DFT results

Tc3Rh (P63/mmc) by r²SCAN => cell volume V 112.3 Å³, number of atoms in the cell 8
Hf2SnGeO8 (Cmmm) by vdW-DF => volume of the conventional unit cell (24 atoms) 299.2 Å³, volume per atom 12.47 Å³